Computed values

orthorhombic RhSc3B2 in No. 57
functional: PBEsol
cell volume (Z = 12): 1055 Å³